First-principles data

Ba$_{2}$PdBi$_{2}$ (space group No. 12)
functional: r2SCAN+rVV10
reflectivity for light of wavelength 450 nm: 41 %
reflectivity for light of wavelength 550 nm: 42 %
reflectivity for light of wavelength 633 nm: 38 %
reflectivity for light of wavelength 650 nm: 37 %

Au$_{4}$In$_{3}$Sb$_{3}$ (space group No. 156), -1% biaxial strain in the (0001) plane
functional: GGA-PBEsol
V/N: 23.4 A^3/atom

P-3m1 SrZn2P2(0001) on Fd-3m Ge(111)
functional: r2SCAN+rVV10 with HSE06 band edges
valence-band offset (SrZn$_{2}$P$_{2}$ minus Ge): -0.336 eV
conduction-band offset (SrZn$_{2}$P$_{2}$ minus Ge): 0.439 eV

CaCu$_{4}$P$_{3}$ (space group No. 123)
functional: r2SCAN meta-GGA
mean Ca Bader volume: 12.5 Å^3
mean Cu Bader volume: 12.4 Å^3
mean P Bader volume: 18.4 Å^3